Simulation summary

AlN (0001)A/SrMg2N2 (0001) | r2SCAN+rVV10 | work of separation per unit area 2.44 J/m^2 | minimum interfacial distance 1.93 Å | interfacial dipole energy 0.185 eV
Fm-3m Rb2PbCl6(100) on P4/nmm WO3(001) | r2SCAN+rVV10 | work of separation per unit area 0.16 J/m^2 | minimum interfacial distance 2.80 Å | interfacial dipole energy -0.55 eV
Sn (100)/ThO2 (111) interface | r2SCAN+rVV10 (remark: this method failed a lab check: a work of adhesion's change between two substrates) | interface separation energy 0.54 J/m^2 | work of adhesion (lesser of the work of separation and twice the metal surface energy) 0.54 J/m^2 | contact angle θ 95 °
BP (110)/SrTe (100) | r2SCAN+rVV10 | work of separation per unit area 0.69 J/m^2 | minimum interfacial distance 2.47 Å | interfacial dipole energy 1.74 eV
P42/mnm MgF2(101) on Pmc21 InGaN2(110) [wurtzite (10-10)] | r2SCAN+rVV10 | work of separation per unit area 0.66 J/m^2 | minimum interfacial distance 2.04 Å | interfacial dipole energy 0.17 eV
Au (110)/AlGaAs2 (112) [zincblende (110)], coincidence cell 2 | r2SCAN+rVV10 (remark: this method failed a lab check: work of separation) | work of separation per unit area 1.38 J/m^2
ZnTe (110)/Ca2SiO4 (100) | r2SCAN+rVV10 | work of separation per unit area 0.473 J/m^2 | minimum interfacial distance 1.99 Å | interfacial dipole energy 2.19 eV
Mg (0001)/HfSe2 (0001) | r2SCAN+rVV10 (remark: this method failed a lab check: work of separation) | work of separation per unit area 0.528 J/m^2
Pmmn Ag3Sn(001) on Pnma SnSe(100) | r2SCAN+rVV10 (remark: this method failed a lab check: work of separation) | work of separation per unit area 0.68 J/m^2
ilmenite-type CaSnO3 (0001)/Sr3Ti2O7 (001) | r2SCAN+rVV10 | work of separation per unit area 0.84 J/m^2 | minimum interfacial distance 2.16 Å | interfacial dipole energy -1.30 eV
MgAl2C2 (0001)/CoF2 (101) | r2SCAN+rVV10 | work of separation per unit area 1.35 J/m^2 | minimum interfacial distance 1.79 Å | interfacial dipole energy -1.25 eV
cubic ZnS (110)/Ge2ON2 (110), coincidence cell 2 | r2SCAN+rVV10 | work of separation per unit area 0.768 J/m^2 | minimum interfacial distance 1.94 Å | interfacial dipole energy -0.763 eV
Sc (0001)/bixbyite-type In2O3 (110) interface | r2SCAN+rVV10 (remark: the interface didn't stay intact; this method failed its lab check) | interface separation energy 5.98 J/m^2 | work of adhesion (lesser of the work of separation and twice the metal surface energy) 3.00 J/m^2 | contact angle θ 0 °
WS2 (0001)/Cu2CdSiTe4 (103) | r2SCAN+rVV10 | work of separation per unit area 0.25 J/m^2 | minimum interfacial distance 2.31 Å | interfacial dipole energy -0.29 eV
Mg3NF3 (100)/IrAs3 (100) | r2SCAN+rVV10 | work of separation per unit area 0.715 J/m^2 | minimum interfacial distance 2.05 Å | interfacial dipole energy -1.73 eV
TaN (10-10) [P-6m2]/NiSb2 (101), coincidence cell 2 | r2SCAN+rVV10 | work of separation per unit area 0.773 J/m^2 | minimum interfacial distance 2.13 Å | junction contact potential 0.841 eV